Sc₃Ni₈Pd [R3m] was studied in r²SCAN, where its field gradient Vzz (Pd) equals 0.35 ×10²¹ V/m², its field gradient's asymmetry (Pd) equals 0.00, its quadrupole coupling size (Pd) equals 5.58 MHz and its highest NQR line (Pd) equals 1.68 MHz.
L12 TaCo₃ was studied in r²SCAN, where its field gradient Vzz (Ta) equals 0.00 ×10²¹ V/m², its field gradient Vzz (Co) equals -1.70 ×10²¹ V/m², its field gradient's asymmetry (Co) equals 0.00, its quadrupole coupling size (Co) equals 17.2 MHz and its highest NQR line (Co) equals 3.70 MHz.
Within r²SCAN+rVV10, Sb₃Te₂S₈ [C2/m] is found to have a field gradient Vzz (Te) of 20.8 ×10²¹ V/m² and a field gradient's asymmetry (Te) of 0.33.
Within r²SCAN, Cu2GaBS4 [I-4] is found to have a field gradient Vzz (Ga) of -1.55 ×10²¹ V/m², a field gradient's asymmetry (Ga) of 0.00, a quadrupole coupling size (Ga) of 6.41 MHz, a highest NQR line (Ga) of 3.20 MHz, a field gradient Vzz (B) of 0.00 ×10²¹ V/m² and a field gradient Vzz (S) of 9.39 ×10²¹ V/m².
Sr₃Rh₂Ga₄ [C2/m] was studied in r²SCAN, where its field gradient Vzz (Rh) equals -2.88 ×10²¹ V/m² and its field gradient's asymmetry (Rh) equals 0.56.
AlSnSbO₆ [P-31c] was studied in r²SCAN, where its field gradient Vzz (Al) equals 0.38 ×10²¹ V/m², its field gradient's asymmetry (Al) equals 0.00, its quadrupole coupling size (Al) equals 1.34 MHz, its highest NQR line (Al) equals 0.402 MHz, its field gradient Vzz (Sn) equals -1.01 ×10²¹ V/m² and its field gradient's asymmetry (Sn) equals 0.00.
Within r²SCAN, Ni₃Si [Pmmn] is found to have a field gradient Vzz (Si) of 0.40 ×10²¹ V/m² and a field gradient's asymmetry (Si) of 0.80.
Sc₄MgRhCu₂ [R-3m] was studied in r²SCAN, where its field gradient Vzz (Cu) equals 0.01 ×10²¹ V/m².
Sr₄CaCr₂O₆S₂ [P-4m2] was studied in r²SCAN, where its field gradient Vzz (Ca) equals -3.14 ×10²¹ V/m², its field gradient's asymmetry (Ca) equals 0.00, its quadrupole coupling size (Ca) equals 3.10 MHz, its highest NQR line (Ca) equals 0.664 MHz, its field gradient Vzz (Cr) equals 6.74 ×10²¹ V/m² and its field gradient's asymmetry (Cr) equals 0.01.
Sr2PtGa4Sn2 [I4/mmm] was studied in r²SCAN, where its field gradient Vzz (Sr) equals -0.59 ×10²¹ V/m², its field gradient's asymmetry (Sr) equals 0.00, its quadrupole coupling size (Sr) equals 4.38 MHz, its highest NQR line (Sr) equals 0.731 MHz, its field gradient Vzz (Ga) equals -3.69 ×10²¹ V/m² and its field gradient's asymmetry (Ga) equals 0.61.
Li₆Hf₂ZrN₆ [P-31m] was studied in r²SCAN, where its field gradient Vzz (Li) equals 0.016 ×10²¹ V/m², its field gradient's asymmetry (Li) equals 0.65, its quadrupole coupling size (Li) equals 0.016 MHz, its highest NQR line (Li) equals 0.008 MHz, its field gradient Vzz (Hf) equals 5.56 ×10²¹ V/m² and its field gradient's asymmetry (Hf) equals 0.00.
Mg₆Ga₅N [R-3c] was studied in r²SCAN, where its field gradient Vzz (Mg) equals -1.31 ×10²¹ V/m², its field gradient's asymmetry (Mg) equals 0.32, its quadrupole coupling size (Mg) equals 6.30 MHz, its highest NQR line (Mg) equals 1.85 MHz, its field gradient Vzz (N) equals 0.28 ×10²¹ V/m² and its field gradient's asymmetry (N) equals 0.00.